Computed values

Compound, Space group, System, Functional, Remark, Total magnetic moment per atom [μB/atom]
TiFeN2, P6_3/mmc, -, DFT-r2SCAN, -, 0.00
rock salt zirconium monoarsenide, -, -, DFT-PBE, -, 0.00
pyrite-type osmium dioxide, -, -, DFT-r2SCAN, -, 0.00
AuNaTe, Cmcm, -, r²SCAN+rVV10, -, 0.00
CoLi3O4, P2/c, -, r²SCAN+U+rVV10, -, 0.00
CsK2Cd3As3, P63/mcm, -, r²SCAN+rVV10, -, 0.00
PaAlSr2O6, I4/m, -, DFT-r2SCAN, -, 0.00
CuCs2As2O7, Imm2, -, DFT-r2SCAN, -, 0.00
PtNb3Hf4, Im-3m, -, DFT-r2SCAN, -, 0.00
cesium aluminum sulfate, P-3m1, -, DFT-r2SCAN, -, 0.00
NbRhO4, P-1, -, DFT-r2SCAN, -, 0.00
Li2Si6O13, P-1, -, r²SCAN+rVV10, -, 0.00
WNiIr2, Cmcm, -, DFT-PBEsol, -, 0.00
MgYRbF6, F-43m, -, DFT-r2SCAN, -, 0.00
calcium hexafluorosilicate, R-3, -, r²SCAN+U, -, 0.00
DySBr, Pmmn, -, r²SCAN+D4, 4f moments left out, 0.00
ThRhSb, F-43m, -, r²SCAN+rVV10, -, 0.00
Ru2O5, C2/c, -, PBE0, -, 0.00
Co2LiO4H, P-3m1, -, DFT-r2SCAN, -, 0.00
rhodium diarsenide, P2_1/c, -, DFT-r2SCAN, -, 0.00
VMnO3, R-3, with the lattice vectors of MnNiO3, DFT-PBEsol, -, 0.78
Ga9Sr2Li8, R3m, -, DFT-r2SCAN, -, 0.00
SnAuLa, P6_3mc, -, r²SCAN+rVV10, -, 0.00
Nb2TlCTe2, P-3m1, -, DFT-PBEsol, -, 0.00